DFT (PBEsol) gives BaAuIn₅ (space group P4/mmm) a unit cell volume (7 atoms) of 185.4 Å³.

DFT (PBE) predicts that AgCuAl₂ (space group P4/mmm) has a volume of the unit cell (Z = 1) of 61.25 Å³.

DFT (r2SCAN) predicts that SrSiF₆ (space group R-3m) has a unit-cell volume (hexagonal axes) of 279.1 Å³ and a number of formula units Z of 3.

DFT (r2SCAN) predicts that PtRu₅Al₆ (space group Cmmm) has a unit cell volume (24 atoms) of 320.2 Å³.

DFT (r2SCAN) predicts that Sc₂TiRh₃ (space group P4/mmm) has a conventional cell volume (6 atoms) of 96.00 Å³ and a volume per atom of 16.00 Å³.

TPSS predicts that Rh (space group Fm-3m) has a unit cell volume of 55.01 Å³ and a number of atoms in the cell of 4.

DFT (r2SCAN) predicts that ZrSiP (space group P4/nmm) has a unit cell volume of 103.2 Å³ and a number of atoms in the cell of 6.

r²SCAN+U+rVV10 predicts that V₃BrCl₇ (space group Cm) has a volume of the unit cell of 515.0 Å³ and a number of atoms in the cell of 22.

DFT (r2SCAN) gives In₂Ga₃As₄Sb (space group Imm2) a volume of the conventional unit cell (20 atoms) of 523.5 Å³.

DFT (r2SCAN) predicts that rock-salt ThGe has a unit cell volume (Z = 4) of 226.2 Å³ and a volume per atom of 28.27 Å³.

DFT (r2SCAN) gives Mo₂Rh₁₂SnGe (space group I4/mmm) a unit cell volume (32 atoms) of 457.9 Å³.

DFT (LDA) gives monoclinic ZnAs₂ a unit cell volume (Z = 8) of 532.8 Å³.